DFT results

calcium zinc antimonide (Ca₃Zn₂Sb₄) (C2/m) by r2SCAN+rVV10 → unscreened plasma energy of free electrons 1.81 eV, least unscreened plasma energy over polarisations 0.87 eV, lowest plasmon 13.72 eV, sunlight absorbed by an opaque piece 62 %, daylight through a 10 nm film 29 %, width of hyperbolic range 0.29 eV
strontium gold antimonide (SrAu₂Sb) (Cmcm) by DFT-r2SCAN → unscreened plasma energy of free electrons 3.85 eV, least unscreened plasma energy over polarisations 3.10 eV, lowest plasmon 11.68 eV, sunlight absorbed by an opaque piece 49 %, daylight through a 10 nm film 23 %, width of hyperbolic range 0.00 eV
Co3PdN (Pm-3m) by DFT-r2SCAN → unscreened plasma energy of free electrons 2.88 eV, sunlight absorbed by an opaque piece 45 %, daylight through a 10 nm film 19 %, mean interband ε2 from 800 to 2500 nm 28
YNi4B (P6/mmm) by DFT-r2SCAN → unscreened plasma energy of free electrons 3.65 eV, least unscreened plasma energy over polarisations 2.85 eV, lowest plasmon 12.03 eV, plasmonic quality −ε1/ε2 at 633 nm 0.26, sunlight absorbed by an opaque piece 37 %, daylight through a 10 nm film 21 %
intermetallic Nd₆Pd₁₃Zn₄ (Im3̄m) by DFT-r2SCAN → unscreened plasma energy of free electrons 2.95 eV, lowest plasmon 10.72 eV, plasmonic quality −ε1/ε2 at 633 nm 0.22, sunlight absorbed by an opaque piece 44 %, daylight through a 10 nm film 29 %, mean interband ε2 from 800 to 2500 nm 38
ZrPtP (P-6m2) by DFT-r2SCAN → unscreened plasma energy of free electrons 4.50 eV, least unscreened plasma energy over polarisations 3.98 eV, lowest plasmon 6.77 eV, sunlight absorbed by an opaque piece 52 %, daylight through a 10 nm film 24 %, width of hyperbolic range 0.00 eV
Zr₄InGeC₂ (P6̄m2) by DFT-r2SCAN → unscreened plasma energy of free electrons 3.84 eV, least unscreened plasma energy over polarisations 2.66 eV, lowest plasmon 16.46 eV, sunlight absorbed by an opaque piece 47 %, daylight through a 10 nm film 27 %, width of hyperbolic range 0.00 eV
barium silver silicide (BaAg₃Si) (P4/nmm) by DFT-r2SCAN → unscreened plasma energy of free electrons 4.16 eV, least unscreened plasma energy over polarisations 3.32 eV, sunlight absorbed by an opaque piece 46 %, daylight through a 10 nm film 27 %, width of hyperbolic range 0.00 eV, mean interband ε2 from 800 to 2500 nm 13
calcium zinc germanide (CaZnGe) (P6̄m2) by DFT-r2SCAN → unscreened plasma energy of free electrons 2.20 eV, least unscreened plasma energy over polarisations 1.26 eV, lowest plasmon 13.36 eV, sunlight absorbed by an opaque piece 54 %, daylight through a 10 nm film 17 %, width of hyperbolic range 0.01 eV
intermetallic Ni₂CuZn₉ (P1̄) by DFT-r2SCAN → unscreened plasma energy of free electrons 6.22 eV, least unscreened plasma energy over polarisations 5.89 eV, lowest plasmon 12.97 eV, sunlight absorbed by an opaque piece 31 %, daylight through a 10 nm film 17 %, width of hyperbolic range 0.00 eV
intermetallic YAu₃ (Pm3̄n) by DFT-r2SCAN → unscreened plasma energy of free electrons 2.67 eV, lowest plasmon 11.02 eV, sunlight absorbed by an opaque piece 43 %, daylight through a 10 nm film 24 %, mean interband ε2 from 800 to 2500 nm 44
strontium copper phosphide (SrCuP₂) (Fmm2) by DFT-r2SCAN → unscreened plasma energy of free electrons 3.16 eV, least unscreened plasma energy over polarisations 0.87 eV, lowest plasmon 15.01 eV, sunlight absorbed by an opaque piece 60 %, width of hyperbolic range 0.18 eV